crystal	space group	functional	result
cubic diamond (C)	-	LDA	unit cell volume (8 atoms) 44.08 Å³; volume per atom 5.511 Å³
Ba₂CN₂BrCl	Cm, monoclinic	LDA	unit cell volume 332.5 Å³; number of formula units Z 2; volume per atom 23.75 Å³
wurtzite MgO	P6₃mc, hexagonal	GGA-PBEsol	unit cell volume 47.33 Å³; number of atoms in the cell 4
MnO(SO₄)	C2/c, monoclinic	r²SCAN+U+rVV10	unit cell volume (28 atoms) 304.9 Å³